Calculated properties

Dy4Tl5 in P63/mcm / r2SCAN+rVV10 / unit cell volume (18 atoms) 478.4 Å³